When CuAgCl2 (space group P-4m2) (at 2 GPa) is calculated with PBE+D4, the lowest optical phonon at the zone centre (negative if imaginary) is -37.00 cm⁻¹.
We ran RPBE on zinc-blende AlP (space group F-43m) (uniaxial strain ε = -1% along [111]) and found that its energy relative to the unstrained cell is 0.980 meV/atom and its uniaxial stress, positive in tension is -1.485 GPa.
When Na2LiPb (space group P63/mmc) is calculated with DFT (r2SCAN), the density is 3.88 g/cm³, the cohesive energy is 1.86 eV/atom and the states at Fermi level is 0.79 per eV per atom.
When Ag7Fe2O2Cl9 (space group Immm) is calculated with r2SCAN+U+rVV10, the largest atomic moment is 3.92 μB, the magnetisation is 0.00 T, the size of the spin polarisation at Fermi level is 0.0 % and the lead of parallel spins over the best other order is -68 meV per magnetic atom.
When SrCaO2 (space group R-3m) is calculated with SevenNet-l3i5 (machine-learned potential), the elastic constant C44 is 61.15 GPa, the Poisson's ratio (Hill average) is 0.232, the longitudinal speed of sound in a polycrystal is 6.354 km/s, the transverse speed of sound in a polycrystal is 3.752 km/s and the elastic Debye temperature is 492.4 K.
We ran DFT (r2SCAN) on TaNbN2 (space group P-6m2) and found that its volume is 10.8 Å³/atom.
When RuZn3 (space group P63/mmc) is calculated with DFT (r2SCAN), the formation energy is -0.14 eV/atom.
When Ba2LuSbS2 (space group I4/mmm) is calculated with r2SCAN+rVV10, the density is 5.75 g/cm³, the energy above competing phases is 102 meV/atom and the cohesive energy is 4.93 eV/atom.
When Na2SnCl6 (space group R3) is calculated with r2SCAN+rVV10, averaged at 300 K, the mean hole mass is 14.87 mₑ.
When a sheet of BiSb3Se4Te2 (space group Pm) (1 layer) is calculated with PBE+D3(BJ), the cleavage energy is 0.41 J/m2.
We ran DFT (r2SCAN) on MgNi3Be2 (space group P6/mmm) and found that its volume is 11.2 Å³/atom.
We ran HSEsol on LiAlS2 (space group Pmc21) and found that its calculated least direct gap is 4.39 eV, its density is 2.11 g/cm³ and its energy above competing phases is 10 meV/atom.